Q: What does r²SCAN+rVV10 give for C₁₈H₈BrCl₂F₃N₄ (space group P1̄, #2)?
A: The principal EFG component V_zz at the Br site is 73.2 ×10²¹ V/m², the EFG asymmetry (Br) is 0.15, the magnitude of e²qQ/h at the Br site is 547 MHz and the highest Br NQR frequency is 274 MHz.

Task: estimate the r²SCAN+rVV10 with HSE06 band edges result for Sc on Mg's site in MgAl2Se4 (space group R-3m) (in the growth that favours it most) (remark: further charges may be stable).
Answer: energy of formation for net charge +1 with the electron chemical potential at the VBM -1.43 eV

Q: What does PET-OMat-S (machine-learned potential) give for Cd2B (space group P-3m1)?
A: The lowest zone-center optical phonon frequency (negative if imaginary) is 31.05 cm^-1.

Q: What does hybrid DFT (HSE06) give for Cs₄IrS₄ (space group C2/m, #12) (+3% uniaxial strain along [100]) (remark: not the ground state)?
A: The atomic volume is 37 Å³/atom.

Task: estimate the DFT (r2SCAN) result for SrCa2Ag3 (space group P4/mmm).
Answer: average Bader volume of Sr 21.3 Å3, average Bader volume of Ca 15.2 Å3 and average Bader volume of Ag 35.7 Å3

Q: What does hybrid DFT (HSE06) give for SrY₂PdO₆ (space group P2₁/c, #14)?
A: The calculated E_g^dir is 3.57 eV and the calculated E_g (with SOC) is 3.40 eV.

Task: estimate the DFT (r2SCAN) result for Ni6SnAs (space group P4/mmm).
Answer: color coordinate L* 83, CIELAB a* 1, b* 10 and C* 10

Q: What does DFT (r2SCAN) give for interstitial He in La2MgRuO6 (space group R-3)?
A: The E_bind (single He interstitial) is -1.96 eV, the relaxation volume of one He interstitial is 7.7 Å3 and the He-induced change in net cell magnetic moment (one atom added) is 0.00 Bohr magnetons.

Task: estimate the DFT (r2SCAN) result for YTi2Nb (space group P4/mmm).
Answer: principal EFG component V_zz at the Y site -8.87 ×10²¹ V/m², EFG asymmetry (Y) 0.00, principal EFG component V_zz at the Ti site 2.79 ×10²¹ V/m², EFG asymmetry (Ti) 0.00, magnitude of e²qQ/h at the Ti site 16.7 MHz and highest Ti NQR frequency 3.57 MHz

Q: What does HSE06+D3 give for TeCl₃ (space group Cm, #8) (at 4 GPa)?
A: The lowest zone-center optical phonon frequency (negative if imaginary) is 53.40 cm^-1.

Q: What does DFT (r2SCAN) give for MoCrNi₆ (space group Fmmm, #69)?
A: The average Bader charge of Mo is 0.57 e, the average Bader charge of Cr is 0.76 e and the average Bader charge of Ni is -0.22 e.

Q: What does r²SCAN+rVV10 give for Pb2TeSe (space group R-3m)?
A: The CBM effective mass is 0.17 mₑ.

Task: estimate the DFT (r2SCAN) result for Bi₂In₄S₉ (space group P3̄c1, #165).
Answer: specific heat (300 K) 0.304 kJ/(kg K)

Task: estimate the r²SCAN+U result for Sm₂MnScO₆ (space group P2₁/c, #14) (remark: 4f moments left out).
Answer: largest site-resolved magnetic moment 3.32 Bohr magnetons, magnetic polarization J 0.00 T and energy gain of the FM state over the most stable alternative spin configuration -1 meV per magnetic atom

Task: estimate the r²SCAN+rVV10 with HSE06 band edges result for tetragonal tin(IV) fluoride (001) covered by trigonal MgAl₂C₂(0001).
Answer: valence band offset of MgAl₂C₂ with respect to SnF₄ 4.13 eV and conduction band offset of MgAl₂C₂ with respect to SnF₄ 1.11 eV

Q: What does DFT (r2SCAN) give for Hf₂InC (space group R3m, #160)?
A: The lowest zone-center optical phonon frequency (negative if imaginary) is 76.22 cm^-1.

Q: What does r²SCAN+U give for MgFeSn₂O₆ (space group P1, #1) (at 600 K)?
A: The median mean free path of heat-carrying phonons is 29 nm, the median group velocity of heat-carrying phonons is 3.3 km s⁻¹ and the median τ of heat-carrying phonons is 7.1 ps.

Task: estimate the DFT (r2SCAN) result for VMn₂Ru₃ (space group P4/mmm, #123).
Answer: real part of the relative permittivity at 633 nm 7.9 and Im(ε) at 633 nm 41

Task: estimate the r²SCAN+U result for La₂NiPtO₆ (space group C2/m, #12).
Answer: hole eff. mass (b direction) 1.5 mₑ, hole effective mass at 8° from the normal to the bc plane 2.2 mₑ and m_h at 8° to [001] 2.6 mₑ

Task: estimate the DFT (r2SCAN) result for MnGaSi (space group Fdd2, #43).
Answer: magnetic moment per atom 0.0 μ_B/atom

Task: estimate the hybrid DFT (HSE06) result for KBrO₄ (space group I4₁/a, #88).
Answer: high-frequency dielectric constant 2.24, lowest optical phonon frequency at Γ 69 cm^-1 and highest Γ-point phonon frequency including LO–TO splitting 964 cm^-1

Task: estimate the r²SCAN+U result for BaMn2(PO4)2 (space group C2).
Answer: hole effective mass along the a axis 5.0 mₑ and hole eff. mass (b direction) 9.3 mₑ

Q: What does SevenNet-0 (machine-learned potential) give for Hg₅Se₄Te (space group R3m, #160) (-1.2% uniaxial strain along [0001])?
A: The lowest zone-center optical phonon frequency (negative if imaginary) is 13.38 cm^-1.

Task: estimate the DFT (r2SCAN) result for Sr₃MgPtO₆ (space group R3̄c, #167).
Answer: shear modulus 67.3 GPa, modulus of elasticity 170 GPa, Poisson's ratio 0.26, volumetric mass density 6.45 g/cm^3, bulk modulus −V(∂P/∂V) 119 GPa and elastic anisotropy index Aᵁ 0.18

Q: What does DFT (r2SCAN) give for MgAg6Ga4 (space group P-6m2)?
A: The average Bader charge of Mg is 1.55 e, the average Bader charge of Ag is -0.30 e and the average Bader charge of Ga is 0.06 e.

Task: estimate the hybrid DFT (HSE06) result for a vanadium-on-Ga substitution in ZnInGaO₄ (space group R3m, #160).
Answer: spectral width of the emission at room temperature (e⁻ capture, initial q = +2) 0.70 eV

Q: What does DFT (r2SCAN) give for Mg₃AlSn₂ (space group Cmmm, #65)?
A: The electronic density of states N(E_F) with SO coupling is 0.36 per eV per atom.

Q: What does r²SCAN with HSE06 band edges give for an O vacancy defect in CuNbO₃ (space group P2₁/c, #14) (site 4e at 0.25 0.62 0.01, in the growth that favours it most) (remark: further charges may be stable)?
A: The formation energy with the Fermi level at midgap is 2.25 eV.

Task: estimate the DD-PBE0 result for Na₂Hf₂O₅ (space group C2/m, #12) (+0.75% uniaxial strain along [100]).
Answer: calculated bandgap energy 6.7 eV

Q: What does DFT (r2SCAN) give for Zr5SiSb2 (space group I4/mcm)?
A: The unscreened Drude plasma energy is 2.94 eV, the smallest eigenvalue of the unscreened plasma frequency tensor is 2.31 eV, the energy of the lowest-lying plasmon is 17.50 eV, the solar absorptivity of the opaque material is 46 %, the visible transmittance T_vis at a film thickness of 10 nm is 32 % and the spectral width of the hyperbolic regime is 0.00 eV.

Q: What does DFT (r2SCAN) give for Mn₃Pt (space group P6₃/mmc, #194)?
A: The shear modulus is 66 GPa and the modulus of elasticity is 167 GPa.

Q: What does r²SCAN+rVV10 give for Sn–Si–Ga–O glass (23.7 at.% Sn, 7.1 at.% Si, 3 at.% Ga and 66.2 at.% O) (remark: a learned potential made the glass)?
A: The harmonic vibrational heat capacity per unit mass at 500 K is 0.504 kJ/(kg K) and the harmonic vibrational heat capacity per unit mass at 600 K is 0.525 kJ/(kg K).